DFT results

Within r2SCAN+rVV10, SrYAgTeSe2 in Cmcm is found to have a valence-band separation Ev1 − Ev2 of 0.07 eV.
Zn3Fe5 in Pmm2, orthorhombic was studied in r2SCAN meta-GGA, where its NN Fe–Fe separation equals 2.50 Å and its minimum Fe–Zn interatomic distance equals 2.56 Å.
Within r2SCAN+rVV10, paired Se-on-Zr and Zr-on-Se antisites in ZrSe3 in P21/m, monoclinic (charge: 0) (remark: ends as another defect, in which an exchanged atom lies far from the site that it was given) is found to have a close anti-site pair energy of 3.56 eV.
CaBa3Te2O9 in P-3m1, trigonal was studied in r2SCAN meta-GGA, where its per-atom electron population of the occupied O(2p) states equals 5.1 and its normalized first moment of the occupied O 2p projected density of states about EF equals -4.38 eV.
Within r2SCAN meta-GGA, InPdNi4 in F-43m, cubic is found to have a L* value of 82, an a* of 0.00, a b* of 3 and a CIELAB chroma C* of 3.
V7Ir in Im-3m was studied in BEEF-vdW, where its incompressibility equals 211 GPa.
TiRb2O3 in Cmce, orthorhombic was studied in HSE06 with spin-orbit coupling where it matters, averaged at 300 K, over all directions, where its ⟨mh*⟩ (HSE06) equals 35.76 mₑ.
A P dopant on an O site (PO) in CuO in P42/mmc, tetragonal (x_P = 12.5%) was studied in HSE06 hybrid DFT, where its DOS within ~0.4 eV of EF equals 0.322 states/eV per atom.
IrMgKH6 in P312, trigonal was studied in r2SCAN shifted to the HSE06 gap, where its no(589 nm) equals 1.87 and its refractive index along the c axis at 589 nm equals 1.80.
Within DFT (PBEsol), TlCa2IO6 in R3, rhombohedral is found to have a hole conductivity effective mass (directional harmonic mean) of 3.967 mₑ, a polycrystalline shear modulus in the Voigt-Reuss-Hill approximation of 30.06 GPa, a modulus of elasticity (Hill average) of 80.09 GPa, an elastic modulus C11 of 132.3 GPa and an elastic modulus C12 of 66.97 GPa.
Within r2SCAN, against HSE06's band edges, interstitial Cu in BeSiN2 in Pmc21 is found to have a donor ionization energy ΔED from the conduction band edge of 1.29 eV, an acceptor level above the VBM of 5.45 eV and a depth ΔE of the deepest defect level from the closer of Ec and Ev of 1.29 eV.
a film of Ama2 Sr2GeSe4(010) on F-43m LiAlGe(110) was studied in r2SCAN+rVV10 with HSE06 band edges, where its valence-band offset (Sr2GeSe4 minus LiAlGe) equals -2.66 eV and its conduction-band offset (Sr2GeSe4 minus LiAlGe) equals -0.350 eV.
Within GW (G0W0@r2SCAN), SnZrPb2O6 in Pmm2, orthorhombic ((001) plane strained biaxially by +2%, remaining dimensions unchanged) is found to have a calculated Eg^dir of 3.830 eV.
La3CoGa3Sn2 in P-62m was studied in r2SCAN meta-GGA, where its mean atomic volume equals 25 A^3/atom.
Within r2SCAN meta-GGA, a neutral Ta vacancy defect (VTa) (site 3 of 3) in W2Ta3N5 in Amm2, orthorhombic (calculated in a cell of 50 atoms) is found to have an average nearest-neighbor outward relaxation at the defect site of 0.086 Å and a maximum displacement of a host atom from its unrelaxed position of 0.107 Å.
Within r2SCAN+rVV10, InAlSe3 in P61 is found to have an elastic tensor component C11 of 56.0 GPa, an elastic tensor component C12 of 24.4 GPa, an elastic tensor component C13 of 19.4 GPa, an elastic tensor component C33 of 59.8 GPa and an elastic tensor component C44 of 19.3 GPa.
Au2HoSi2 in I4/mmm, tetragonal was studied in r2SCAN meta-GGA, where its EFG asymmetry (Si) equals 0.00.
Within rVV10, Bi4Te3S3 in Pmn21, orthorhombic (shear strain of +2.25% between the [010] and [100] directions) (remark: without LO-TO splitting) is found to have a maximum zone-center phonon frequency (no LO-TO splitting) of 250 cm-1.
Ir6Ni5W in Immm, orthorhombic was studied in r2SCAN meta-GGA, where its Bader volume averaged over W sites equals 11.7 Å3, its Bader volume averaged over Ni sites equals 9.7 Å3 and its Bader volume averaged over Ir sites equals 15.7 Å3.
calcite-type CoCO3 (01-18) (O-terminated, with CoCO beneath) was studied in r2SCAN+U, where its m_loc of the uppermost Co sites equals 2.53 μ_B.
Li2BaPH in Cmcm was studied in r2SCAN meta-GGA, where its me* (DOS) equals 0.50 mₑ, its 300 K effective density of conduction-band states NC equals 8.8e+18 cm^-3, its E_CB2 − E_CB1 equals 0.34 eV, its hole eff. mass equals 0.52 mₑ, its hole density-of-states effective mass equals 0.87 mₑ and its effective density of states for holes at T = 300 K equals 2e+19 cm^-3.
An In vacancy defect (VIn) in In2CaS4 in Cccm, orthorhombic was studied in r2SCAN with HSE06 band edges, where its emission FWHM at 300 K for electron capture in charge state -2 equals 0.44 eV.
Within r2SCAN meta-GGA, Cr4MoTi in F-43m, cubic is found to have an ε2 at 0.5 eV excluding the intraband (Drude) term of 59, an ε2 at 0.75 eV excluding the intraband (Drude) term of 37, an ε2 at 1 eV excluding the intraband (Drude) term of 29, an ε2 at 1.25 eV excluding the intraband (Drude) term of 38, an ε2 at 1.5 eV excluding the intraband (Drude) term of 38 and an ε2 at 2 eV excluding the intraband (Drude) term of 53.
Within r2SCAN meta-GGA, SnZnAg2S4 in I-42m, tetragonal ((110) in-plane biaxial strain of -1%) (remark: without LO-TO splitting) is found to have a maximum zone-center phonon frequency (no LO-TO splitting) of 342 cm-1.